When NaCrTiO4 (space group Pmma) is calculated with DFT (r2SCAN), the largest atomic moment is 2.38 μB, the magnetisation is 0.00 T and the lead of parallel spins over the best other order is -12 meV per magnetic atom.
When ThNd₂N₃ (space group No. 71) is calculated with r2SCAN+rVV10, the energy of formation is -1.8 eV/atom.